We ran HSE06 on KCoIrCl6 (C2) and found that its computed band gap is 3.49 eV.
When HTeSe2 (C2/m) is calculated with HSE06, the computed band gap is 0.00 eV.